Calculated properties

formula  space group  functional  m$_e$* [m0]
Ra$_2$InO$_3$Cl  P4/nmm, no. 129  DFT (r2SCAN)  0.33
MnAsO$_2$At  P2$_1$/m, no. 11  DFT (r2SCAN)  4.20